DFT results

According to HSE, tetragonal AsBa2Cs2P (P4mm) has a unit cell volume of 267.5 Å³ and a number of formula units Z of 1.
According to PET-OMAD-S (machine-learned potential), Mo3Cu (Pm-3n) has a unit cell volume of 114.5 Å³ and a number of atoms in the cell of 8.
According to HSE, orthorhombic AgLiO (Cmmm) has a unit cell volume (Z = 4) of 146.9 Å³ and a volume per atom of 12.24 Å³.
At the HSE level, tetragonal Ag2SiSrTe4 (I-42m) shows a unit cell volume (16 atoms) of 498.7 Å³.
At the GGA-PBEsol level, hexagonal LiPbSi (P6_3/mmc) shows a unit cell volume of 124.0 Å³, a number of formula units Z of 2 and a volume per atom of 20.67 Å³.
According to MACE-MPA-0 (machine-learned potential), tetragonal Fe3Rh2 (P4/mmm) has a unit cell volume of 133.5 Å³ and a number of formula units Z of 2.
According to r²SCAN, orthorhombic Ge3La2Li2 (Cmcm) has a unit cell volume (28 atoms) of 609.3 Å³.
According to vdW-DF2, As2O3 (R3m) (remark: doubtful: it relaxed to a cell whose proportions differ from the given one's by over 8%) has a unit cell volume (hexagonal axes) of 285.3 Å³ and a number of atoms in the cell of 15.
At the GGA-PBEsol level, Ti4IrAu (P4/mmm) shows a unit cell volume (Z = 1) of 94.68 Å³.
According to GGA-PBEsol, Li7AgO4 (P-43m) has a unit cell volume (12 atoms) of 110.9 Å³.
At the PET-OMAD-S (machine-learned potential) level, trigonal Al3TaTi2 (P-3m1) shows a unit cell volume (6 atoms) of 96.16 Å³ and a volume per atom of 16.03 Å³.
At the r²SCAN level, trigonal CaSe3Y2 (P-3m1) shows a unit cell volume of 147.4 Å³, a number of atoms in the cell of 6 and a volume per atom of 24.56 Å³.
At the GGA-PBEsol level, orthorhombic Ag2Cu5Ni (Pmmm) shows a unit cell volume (8 atoms) of 101.0 Å³.
According to PET-OMAD-S+D3(BJ) (machine-learned potential), trigonal S3SiTl (P-31m) has a unit cell volume of 207.7 Å³ and a number of atoms in the cell of 10.
At the r²SCAN level, tetragonal AuCa2NNi (P4/mmm) shows a unit cell volume of 89.37 Å³, a number of atoms in the cell of 5 and a volume per atom of 17.87 Å³.
At the PBE+D3(BJ) level, trigonal SSeZn2 (P3m1) shows a unit cell volume of 86.04 Å³ and a number of atoms in the cell of 4.